Computed values

r2SCAN run on IrZnGa4 [I4/mcm] finished: formation energy per atom = -0.25 eV per atom
r2SCAN run on monoclinic Mg₃MoN₄ [No. 12] finished: ε∞ = 5.29, ionic permittivity = 6.86, RI = 2.30, birefringence Δn = 0.094, sub-bandgap reflectance = 0.155, clamped-ion polarisability = 13.7 Å³ per formula unit
r2SCAN run on monoclinic Hf₄FeC₃P₂ [No. 11], (10-2)-oriented surface finished: electron work function = 4.24 eV
r2SCAN run on tetragonal Mg₂NiRhAs₂ [No. 115], (111)-oriented surface, NM calculation (remark: perhaps lowered by a distortion) finished: surface energy γ = 0.69 J/m^2
r2SCAN run on monoclinic Sr₂RuCoO₆ [No. 12], neutral vacant Co site (Va_Co), 40-atom host supercell finished: average nearest-neighbor outward relaxation at the defect site = 0.125 Å, maximum change in position of a host atom = 0.135 Å
MACE-MPA-0+D3(BJ) (machine-learned potential) run on trigonal CdZn₅S₄Se₂ [No. 156] finished: formation energy per atom = -0.75 eV per atom
r2SCAN+rVV10 run on Al(110) [Fm-3m]/Nb₃Si₂(110) [P4/mbm] finished: ideal work of separation = 3.36 J/m^2, minimum interfacial distance = 2.48 Å, work function of Al minus that of Nb₃Si₂ = -0.42 eV
r2SCAN run on orthorhombic V₁₂Si₃P [No. 47] finished: smallest vanadium–vanadium separation d_min = 2.29 Å, distance between the nearest vanadium and phosphorus atoms = 2.58 Å, distance between the nearest vanadium and silicon atoms = 2.60 Å
r2SCAN0 run on trigonal As₂Se₃ (arsenic(III) selenide) [No. 164] finished: calculated direct band gap = 1.634 eV [experiment: As2Se3 (phase not stated): smallest direct gap = 2.0 eV (single crystal, 300 K, optical absorption)]
PBEsol run on tetragonal Mg₆IrZn [No. 139], Zn-site Sn (Sn_Zn), 1 out of 9 finished: DOS near EF (about ±0.4 eV) = 0.327 states/eV per atom
r2SCAN run on monoclinic LiGeTaO₅ [No. 15] finished: formation energy per atom = -2.52 eV per atom
r2SCAN run on orthorhombic AlMoO₄ [No. 65] finished: ρ = 5.23 g cm⁻³, energy relative to competing phases = 41 meV atom⁻¹, crystal binding energy relative to isolated atoms = 6.00 eV per atom
r2SCAN, from the optical spectrum run on Sc4AlO3 [P63/mmc] finished: ħω_p (Drude) = 3.09 eV
HSE06 run on orthorhombic Rb₂KTiCl₆ [No. 71] finished: max abs(m) in Ti atomic spheres = 0.82 μB
r2SCAN+rVV10 run on glassy Ge₅S₃₇Sb₅₈ (remark: a learned potential made the glass) finished: specific heat capacity in the harmonic approximation at 500 K = 0.284 J/(g K), specific heat capacity in the harmonic approximation at 600 K = 0.285 J/(g K)
PET-OMat-S (machine-learned potential) run on monoclinic SrV₂O₆ (strontium metavanadate) [No. 12] finished: frequency of the lowest Γ-point optical mode (negative values denote imaginary frequencies) = 94.53 cm^-1